Computed values

- BiSbTe3 [R3m]: PBE+D3(BJ) volume of the unit cell (hexagonal axes, Z = 3) 487.0 Å³, volume per atom 32.47 Å³
- InGa3AlN5 [Cm]: PET-OMAD-S (machine-learned potential) volume of the unit cell (20 atoms) 238.5 Å³
- Mn2RhO6 [C2/m]: r²SCAN+U volume of the unit cell (18 atoms) 182.5 Å³
- Co3PdMn2 [P3m1]: MACE-MPA-0 (machine-learned potential) volume of the unit cell 71.89 Å³, number of formula units Z 1, volume per atom 11.98 Å³
- CaIrPb2 [Cmcm]: r²SCAN+rVV10 volume of the unit cell (16 atoms) 381.5 Å³, volume per atom 23.84 Å³
- LaPtN [I4/mmm]: r²SCAN+rVV10 volume of the unit cell 439.0 Å³, number of formula units Z 8, volume per atom 18.29 Å³
- Nd4Ni3MnO12 [P-1]: r²SCAN+U volume of the unit cell (Z = 1) 225.8 Å³
- CaTl2Bi [Fm-3m]: DFT (PBEsol) volume of the unit cell (16 atoms) 466.6 Å³
- LaY5Al2O12 [Cm]: DFT (PBEsol) volume of the unit cell 528.6 Å³, number of atoms in the cell 40
- tetravanadium heptoxide (V4O7) [P-1]: PBE+U volume of the unit cell 230.3 Å³, number of atoms in the cell 22
- Tl2DyInI6 [R3]: r²SCAN+rVV10 volume of the unit cell (hexagonal axes, 30 atoms) 1328 Å³
- Sr3Bi2Se6 [R-3m]: MACE-MPA-0+D3(BJ) (machine-learned potential) volume of the unit cell (hexagonal axes) 968.6 Å³, number of atoms in the cell 33, volume per atom 29.35 Å³
- VIr2Zn [P4/mmm]: DFT (PBEsol) volume of the unit cell 53.99 Å³, number of formula units Z 1
- Ca8Cd3Ag [P422]: hybrid DFT (HSE06) volume of the unit cell (12 atoms) 409.6 Å³
- AgI3 [R-3m]: DFT (r2SCAN) volume of the unit cell (hexagonal axes) 476.9 Å³, number of formula units Z 3
- InB2N2P [I-4m2]: DFT (PBEsol) volume of the unit cell (12 atoms) 128.0 Å³